First-principles data

wurtzite MgSe [P63mc] | GGA-PBE | total energy with respect to the NaCl-type structure: -19.64 meV/atom
LiI [Pm-3m, cubic] | PET-OMAD-S (machine-learned potential) | total energy with respect to the NaCl-type structure: 275.0 meV/atom